DFT results

| Crystal | Space group | Theory | Result |
|---|---|---|---|
| Pd3Cu2AuIn6 | R-3, no. 148 | PBEsol | unit cell volume (hexagonal axes, 36 atoms) 712.2 Å³; volume per atom 19.78 Å³ |
| MgZn4S3Se2 | Imm2, no. 44 | HSE06 | cell volume V 435.2 Å³; number of formula units Z 2 |